K2Li2Te4U in C2/m, #12
functional: r²SCAN+rVV10
energy separation to the next valence band of the same spin: 0.05 eV